Computed values

Sc2Ir3Ga (P63/mmc) by r2SCAN meta-GGA → wavelength of the reflectance dip 560 nm, minimum reflectance of the dip 49 %
SrNiP₂O₇ (P2₁/c) by r²SCAN+U → Weiss temperature -3.0 K